DFT results

With r²SCAN, we obtain for ZrNi2Al5 (space group I4/mmm) (species: Al, start: crystal) an energy liberated by reaction with solid Al of 0.31 eV per Al atom and a first-step aluminum uptake by weight of starting material of 7.9 %.